Q: What does DFT-PBEsol give for Hg2Cd [I4/mmm]?
A: The volume of the unit cell (Z = 2) is 134.8 Å³.

Task: estimate the DFT (r2SCAN) result for Ga6PAs3Sb2 [P3m1, no. 156].
Answer: volume of the unit cell 291.8 Å³ and number of formula units Z 1

Q: What does r2SCAN0 give for MgCu2SnTe3Se [Cm, no. 8]?
A: The volume of the unit cell is 452.0 Å³, the number of atoms in the cell is 16 and the volume per atom is 28.25 Å³.

Task: estimate the DFT (r2SCAN) result for TiNb4MoGa2 [P-4m2, no. 115].
Answer: volume of the unit cell 133.2 Å³ and number of formula units Z 1

Task: estimate the DFT (r2SCAN) result for TaNbSi [P3m1].
Answer: volume of the unit cell (3 atoms) 52.86 Å³ and volume per atom 17.62 Å³

Q: What does hybrid DFT (HSE06) give for CaMgLa4Zn6 [I4/mmm, no. 139]?
A: The volume of the unit cell (Z = 2) is 611.1 Å³.

Task: estimate the DFT-PBEsol result for HfSnO4 [P-42_1m, no. 113].
Answer: volume of the unit cell 148.4 Å³ and number of formula units Z 2

Q: What does DFT-PBEsol give for Ag2PbGeSe4 [Ama2, no. 40]?
A: The volume of the unit cell is 775.7 Å³, the number of formula units Z is 4 and the volume per atom is 24.24 Å³.

Q: What does DFT-PBEsol give for CdOsH6 [R-3, no. 148]?
A: The volume of the unit cell (hexagonal axes) is 182.9 Å³ and the number of formula units Z is 3.

Task: estimate the DFT-PBEsol result for Fe3Co3Pt [I4mm, no. 107].
Answer: volume of the unit cell (14 atoms) 162.3 Å³

Task: estimate the DFT-PBEsol result for ordered Ga0.5Al0.5As0.5Sb0.5 [R3m, no. 160].
Answer: volume of the unit cell (hexagonal axes) 308.6 Å³, number of atoms in the cell 12 and volume per atom 25.72 Å³

Task: estimate the DFT (r2SCAN) result for LiMg6GaO8 [Fm-3m, no. 225].
Answer: volume of the unit cell (64 atoms) 587.5 Å³ and volume per atom 9.180 Å³

Q: What does DFT (r2SCAN) give for RbNa2Al4Ti6N13 [P-3m1, no. 164]?
A: The volume of the unit cell is 286.3 Å³ and the number of formula units Z is 1.

Task: estimate the DFT-PBE result for HfWCN [P4/mmm, no. 123].
Answer: volume of the unit cell 44.64 Å³ and number of atoms in the cell 4

Q: What does DFT (r2SCAN) give for BaAgSnSb [Cmcm, no. 63]?
A: The volume of the unit cell is 482.2 Å³ and the number of formula units Z is 4.

Q: What does DFT (r2SCAN) give for niobium diarsenide (NbAs2) [C2/m, no. 12]?
A: The volume of the unit cell is 218.6 Å³, the number of atoms in the cell is 12 and the volume per atom is 18.22 Å³.

Q: What does SevenNet-l3i5 (machine-learned potential) give for Co2PtFe4 [I4mm, no. 107]?
A: The volume of the unit cell (14 atoms) is 172.2 Å³.

Task: estimate the vdW-DF2 result for Ga2B2P3Sb [R3m].
Answer: volume of the unit cell (hexagonal axes) 457.5 Å³ and number of atoms in the cell 24

Task: estimate the vdW-DF3-opt2 result for Tl5O2 [R3m].
Answer: volume of the unit cell (hexagonal axes) 502.7 Å³ and number of atoms in the cell 21

Q: What does DFT (r2SCAN) give for Pt8Ga [I4/mmm, no. 139]?
A: The volume of the unit cell (18 atoms) is 272.1 Å³ and the volume per atom is 15.12 Å³.

Q: What does DFT (r2SCAN) give for MgZn3O4 [P-43m, no. 215]?
A: The volume of the unit cell is 94.40 Å³ and the number of formula units Z is 1.

Task: estimate the DFT (r2SCAN) result for Zn3Fe2SiS8 [Pc, no. 7].
Answer: volume of the unit cell (28 atoms) 574.8 Å³

Q: What does MACE-MPA-0 (machine-learned potential) give for Ti6NiAg3Al2 [I4mm, no. 107]?
A: The volume of the unit cell is 389.1 Å³ and the number of atoms in the cell is 24.

Task: estimate the SCAN result for TaNiGe2 [I4/mmm, no. 139].
Answer: volume of the unit cell 115.9 Å³, number of formula units Z 2 and volume per atom 14.49 Å³